DFT results

Li4Rb3KTe4 in Amm2, #38 by DFT-PBEsol => E − E(I4mm ordering) -0.009 meV per atom